DFT results

Ho1 K3 S6 Tm2 (C2/m) by r2SCAN+rVV10 → shortest Tm–S distance 2.71 Å, shortest Ho–S distance 2.73 Å, shortest K–S distance 3.14 Å
Ga2 Ru1 Y6 (P-62m) by r2SCAN meta-GGA → imaginary dielectric function ε2 (interband only) at 0.5 eV 60, imaginary dielectric function ε2 (interband only) at 0.75 eV 42, imaginary dielectric function ε2 (interband only) at 1 eV 34, imaginary dielectric function ε2 (interband only) at 1.25 eV 29, imaginary dielectric function ε2 (interband only) at 1.5 eV 23, imaginary dielectric function ε2 (interband only) at 2 eV 13
Ag2 Y3 (Pbam) by r2SCAN meta-GGA → ρ × λ (worst axis) 65.3 ×10⁻¹⁶ Ω m²
wurtzite BeO (P63mc), +3.6% shear strain between [0001] and [1-100] by r2SCAN meta-GGA → lowest zone-centre optic mode frequency (negative when imaginary) 337.2 cm⁻¹, lattice thermal conductivity (κxx + κyy + κzz)/3 at 300 K 336.8 W/m·K, κph(300 K) perpendicular to the c axis 341.6 W/m·K, c-axis component of the lattice thermal conductivity tensor at 300 K 327.2 W/m·K, κl,avg (300 K, no isotope scattering) 344.3 W/m·K [experiment: unstrained BeO (P63mc): thermal conductivity 209 W/(m K) (311 K); unstrained BeO (alpha, P63mc): thermal conductivity 2.72 W/(cm K) (300 K); unstrained BeO (bromellite, P63mc): thermal conductivity 370 W/(m K) (in the basal plane)]
H7 K3 Mg2 (I4/mmm) by r2SCAN meta-GGA → mass per unit volume 1.67 g/cc, formation energy with respect to competing phases 0 meV/atom, cohesive energy per atom 2.22 eV/atom
Fe1 O6 Si2 Zn1 (C2/c) by r2SCAN+U → B/G 1.79, speed of longitudinal sound waves 6.47 km/s, transverse sound velocity 3.66 km/s, mean sound velocity vm 4.07 km/s, Debye characteristic temperature 540 K, minimum lattice contribution to the thermal conductivity 1.5 W/m·K
Ag1 Al3 Ba2 Ge4 (P-4m2) by r2SCAN meta-GGA → bare intraband plasma frequency ħω_p 4.29 eV, minimum principal-axis bare plasma energy ħω_p,min 1.35 eV, lowest plasmon frequency 12.51 eV, αs (opaque sample) 44 %, fraction of daylight transmitted by a 10-nm-thick film 20 %, width of the photon-energy range with hyperbolic dispersion 0.51 eV
Rb2LiYI6 (Fm-3m), (100) surface by r2SCAN meta-GGA (remark: perhaps lowered by a distortion) → surface energy γ 0.13 J/m²
As2 Hg1 Mg2 (P3m1) by PET-OMat-S (machine-learned potential) → formation energy -0.30 eV/atom
Al1 Ru3 Sc2 (Cmmm) by r2SCAN meta-GGA → K0 169 GPa
LaCrSi2 (Cmcm) by HSE12s (remark: not the ground state) → calculated band gap 0.00 eV
Ba1 Gd2 O10 Si3 (P2_1/m) by r2SCAN meta-GGA → K0 92 GPa
C16H12FNO2S (P-1) by r2SCAN+rVV10 → energy above hull (E_hull) 281 meV/atom, cohesive energy per atom 5.15 eV/atom, mass per unit volume 1.56 g/cc
double perovskite tricalcium tungstate(001) surface by G0W0 from r2SCAN, with the vacuum from r2SCAN (remark: from the mean of two faces 1.0 eV apart; about 0.8 eV more on a face of like energy) → surface electron affinity from one-shot GW 1.65 eV, G0W0 ionization potential of the most stable surface 6.94 eV
Fe1 Nb4 Ni1 (P4/mcc) by r2SCAN meta-GGA → net magnetic moment μ 0.15 μ_B/atom
C16H4N4Cl4 (P-1) by r2SCAN+rVV10 shifted to the HSE06 gap → calculated energy difference ΔE (absorption onset minus band gap) 0.03 eV, direct absorption onset at α = 10 μm⁻¹ 2.30 eV, α at 589 nm (direct transitions only) 0.00 per μm, ideal solar cell efficiency for a 0.5 μm thick absorber with direct absorption only 16.7 %
NbP (P-6m2) by r2SCAN meta-GGA → Nb 4d projected DOS at the Fermi level (states/eV per Nb atom) 0.34, P 3p projected DOS at the Fermi level (states/eV per P atom) 0.027
stannite Cu2HgGeS4 (I-42m), +2% uniaxial strain along [100], other dimensions held by r2SCAN meta-GGA → calculated min. direct gap 0.220 eV [experiment: unstrained Cu2HgGeS4 (high-temperature orthorhombic, Pmn21): band gap 1.6 eV]
MgIr2O6 (P42/mnm) by r2SCAN meta-GGA → mean on-site interatomic force constant (IFC) for Mg 194 N/m, mean on-site interatomic force constant (IFC) for Ir 637 N/m, mean on-site interatomic force constant (IFC) for O 261 N/m
ScSi2 (Cmcm) by r2SCAN meta-GGA → net magnetic moment μ 0.00 μ_B/atom
Cl6 Mn1 Zn2 (C2/c) by r2SCAN+U+rVV10 → shortest Zn–Cl distance 2.24 Å, shortest Mn–Cl distance 2.44 Å
Ag2 Cl6 K3 (I4/mmm) by r2SCAN+rVV10 → shortest Ag–Cl distance 2.50 Å, shortest K–Cl distance 3.03 Å
Nb2 Ni1 S4 Se2 (C2/m) by HSE06 + spin-orbit coupling → Seebeck coefficient along the maximum-conductivity direction at zero doping and T = 300 K -6 uV/K, Seebeck coefficient along the maximum-conductivity direction at zero doping and T = 600 K -6 uV/K, Seebeck coefficient along the maximum-conductivity direction at zero doping and T = 900 K -6 uV/K, intrinsic S at T = 600 K along the principal axis with the second-largest σ 1 uV/K
Cu2 Sc1 Si2 (I4/mmm) by r2SCAN meta-GGA → shear modulus μ 74 GPa, Young's modulus E 188 GPa
CaCd3Cl8 (R-3m) by r2SCAN+rVV10 → me* 0.41 m0
Au2 Cu3 Pd4 (C2/m) by r2SCAN meta-GGA → ħω_p 4.96 eV, square root of the mean-square Fermi velocity 4.99 ×10⁵ m/s, figure of merit ρ0λ 12.4 ×10⁻¹⁶ Ω m², lowest free-carrier plasma energy 4.64 eV, ωp,max 5.42 eV, figure of merit ρλ along the optimal transport axis 11.2 ×10⁻¹⁶ Ω m²
LiCaI3 (P21/m) by r2SCAN+rVV10 → 11 component of the elastic stiffness tensor in Voigt notation 17.4 GPa, 12 component of the elastic stiffness tensor in Voigt notation 8.2 GPa, 13 component of the elastic stiffness tensor in Voigt notation 7.7 GPa, 22 component of the elastic stiffness tensor in Voigt notation 28.3 GPa, 23 component of the elastic stiffness tensor in Voigt notation 9.7 GPa, 33 component of the elastic stiffness tensor in Voigt notation 25.7 GPa
Rh2Co3Ni (P3m1), (11-20) surface, 7.7 Å film by DFT (PBEsol) → vacuum work function 4.57 eV
Au1 S2 Sb2 (P2_1/m), mobile holes (h⁺) by r2SCAN + spin-orbit coupling (remark: The undoped crystal's own electrons and holes change the coefficient by 10 μV/K or more up to 10²¹ per cm³ at 300 K, up to 10²¹ at 600 K and up to 10²¹ at 900 K, and the second set's often at heavier doping and lower temperature too. Those values hang on the overlap, and on giving electrons and holes the same relaxation time. r2SCAN can close a real gap. HSE06 gives these bands no gap) → peak thermoelectric power factor per relaxation time at 300 K 0.16 ×10¹⁰ W/(m K² s), peak thermoelectric power factor per relaxation time at 600 K 0.28 ×10¹⁰ W/(m K² s), peak thermoelectric power factor per relaxation time at 900 K 0.44 ×10¹⁰ W/(m K² s)
LiCe(CN2)2 (P21/m) by r2SCAN meta-GGA → energy above hull (E_hull) 0.0 meV/atom, cohesive energy per atom 5.84 eV/atom, mass per unit volume 3.77 g/cc
Mg6 S1 Te5 (C2/m) by N12 → mean atomic volume 23.9 A^3/atom
Mo3 Sc2 Si4(010) surface (Pnma), terminated by Si over Sc by r2SCAN meta-GGA → vacuum work function 4.44 eV